Computed values

CsNaS₂Zn [C2/c, #15] / BLYP+D3(BJ) / volume of the unit cell 512.5 Å³ / number of formula units Z 4
CoFe₂Pt₂ [I4mm, #107] / PBEsol / volume of the unit cell (Z = 2) 128.5 Å³ / volume per atom 12.85 Å³